Computed values

Task: estimate the DFT (PBEsol) result for Ru5Co2 in R-3m.
Answer: computed band gap 0.0 eV

Q: What does r2SCAN+rVV10 give for BaBeBr4 in Pnna?
A: The volume is 30 Å³/atom.

Task: estimate the r2SCAN+rVV10 result for Sn<sub>3</sub>SeS<sub>3</sub> in Cmcm, #63.
Answer: field gradient Vzz (Se) -33.5 ×10²¹ V/m² and field gradient's asymmetry (Se) 0.11

Task: estimate the r2SCAN+rVV10 result for Sr2YUS6 in P21/c.
Answer: electron effective mass 4.20 m_e